DFT results

Ruddlesden-Popper distrontium titanate was studied in an optimally tuned hybrid (PBE-based, with a spin-orbit correction), where its theoretical energy difference ΔE$_{g}$ between the smallest direct and fundamental band gaps using the optimally tuned (OT) hybrid equals 0.16 eV.
Within an optimally tuned hybrid (PBE-based), Be3N2 (space group Ia-3) is found to have a theoretical energy difference ΔE$_{g}$ between the smallest direct and fundamental band gaps using the optimally tuned (OT) hybrid of 0.00 eV, a tuned short-range exact-exchange mixing parameter of 29.2 % and a spread Ω of the Wannier function used in the optimal tuning of 1.22 Å².
Within an optimally tuned hybrid (PBE-based, with a spin-orbit correction), germanium(IV) oxide (space group #60) is found to have a theoretical energy difference ΔE$_{g}$ between the smallest direct and fundamental band gaps using the optimally tuned (OT) hybrid of 0.00 eV.
YScO4H2 (space group R-3m) was studied in an optimally tuned hybrid (PBE-based, with a spin-orbit correction), where its theoretical energy difference ΔE$_{g}$ between the smallest direct and fundamental band gaps using the optimally tuned (OT) hybrid equals 0.26 eV.